First-principles data

AlGaAg2O4 (space group P-3m1), at 600 K / r²SCAN / lattice thermal conductivity κ_L in the a direction 12 W m-1 K-1 / lattice thermal conductivity along the b axis 12 W m-1 K-1 / c-axis lattice thermal conductivity 11 W m-1 K-1
CaGeSeO6 (space group P312) / r²SCAN / cell volume per atom 11.6 Å^3/atom
LiSeH·H2O (space group C2/m) / r2SCAN+rVV10 shifted to the HSE06 gap / refractive index at 589 nm for light polarized along b 1.79 / 589 nm refractive index along an indicatrix axis inclined at 5° to a 1.80 / RI at 589 nm (close to the ab-plane normal) 1.92
film of Si2N2O(110) on Ag2GeO3(010) / r2SCAN+rVV10 / work per unit area to separate the interface into two free surfaces 3.09 J m⁻² / shortest film–substrate distance 1.63 angstrom / interface dipole Δ 0.65 eV
PtBeSi (space group Pnma) / r²SCAN / electronic DOS at the Fermi energy 0.16 per eV per atom
SrMg3C4O12 (space group R32) / r²SCAN (remark: without LO-TO splitting) / top zone-centre optical mode 1531 cm⁻¹
I-42d MgSiAs2(101) on I-42d CdSiAs2(101), fit 3 / r2SCAN+rVV10 / reversible work per unit area to separate the interface into two free surfaces 1.72 J m⁻² / shortest cross-interface distance d_min 2.35 angstrom / interface dipole Δ -0.26 eV
Co3Li4OF11 (space group P1) / r2SCAN+U / Curie point T_c 57 K / mean-field critical temperature 315 K / paramagnetic Curie temperature θ_p -397 K / magnon bandwidth W 60 meV
ordered CdTe0.75Se0.25 (space group P-43m) / r2SCAN+rVV10 / B_0 45 GPa
W2Ru5Ir (space group Amm2) / r²SCAN / reflectivity at 450 nm 62 % / reflectivity at 550 nm 62 % / reflectivity at 633 nm 60 % / reflectivity at 650 nm 59 %
Ga3Cu7Y2 (space group P2/m) / r²SCAN / interband contribution to ε_2 at 0.5 eV 100 / interband contribution to ε_2 at 0.75 eV 58 / interband contribution to ε_2 at 1 eV 24 / interband contribution to ε_2 at 1.25 eV 17 / interband contribution to ε_2 at 1.5 eV 14 / interband contribution to ε_2 at 2 eV 7.9
BiNa2SbSe4 (space group P2/m) / MACE-MPA-0 (machine-learned potential) (remark: without LO-TO splitting) / top zone-centre optical mode 189 cm⁻¹
Sr2GeO4 (space group Fddd), native Ge interstitial (Ge_i), in the growth that favours it most / r2SCAN with HSE06 band edges (remark: further charges may be stable) / energy of defect formation with the Fermi level at the gap centre 2.80 eV
V6NiGa (space group Pm-3), on the lattice of Mo6NiGa / r²SCAN / calculated electronic band gap 0.00 eV
Li2MnIrO6 (space group C2) / r2SCAN+U / cell volume per atom 10.5 Å^3/atom
BiLa2NF (space group I-4m2) / r²SCAN (remark: metallic, and in good metals electrons carry most of the heat) / bulk modulus divided by modulus of rigidity 2.14 / longitudinal wave speed c_L 3.69 km/s / speed of sound (transverse waves) 1.98 km/s / average sound speed v_avg 2.21 km/s / Debye temperature θ_D 228 K / minimum lattice thermal conductivity 0.51 W m-1 K-1
ZnCu2SiTe2Se2(1 1 1) slab (space group Fmm2), top layer a half layer of Zn, then Te, from the bulk band edges / HSE06 / surface ionization potential (IP) 4.75 eV
Sc6Ni5Ru (space group Cmmm) / r²SCAN / rigidity modulus 48.1 GPa / E 128 GPa / Poisson ratio (ν) 0.33 / mass density 5.85 g/cm³ / bulk modulus (K) 122 GPa / universal elastic anisotropy index 0.12
huntite-type ErAl3B4O12 / r²SCAN / effective mass of electrons in the (001) plane 6.2 m_0 / electron effective mass along c 1.3 m_0
AlMg3N3 (space group P63/mmc) / PBEsol / cell volume per atom 13.7 Å^3/atom
α-Pd3Nb / r²SCAN / λ_ep 0.25 / proportion of the total e-ph coupling strength λ carried by the three lowest-lying branches 29 % / superconducting T_c 0.00 K / anisotropic superconducting transition temperature 0.00 K / Sommerfeld constant γ including the electron-phonon factor (1 + λ) 5.4 mJ/(K² mol of formula units) / N(E_F) for both spins 0.45 per eV per atom
Cu2PtFe (space group I-4m2) / MACE-MPA-0 (machine-learned potential) (remark: without LO-TO splitting) / top zone-centre optical mode 217 cm⁻¹
CuLiRb2Cl6 (space group Fm-3m) / r²SCAN / avg. Bader charge (Rb) 0.88 e / avg. Bader charge (Li) 0.92 e / avg. Bader charge (Cu) 1.17 e / avg. Bader charge (Cl) -0.64 e
NiAlBO4 (space group Pnma) / r2SCAN+U / B_0 202 GPa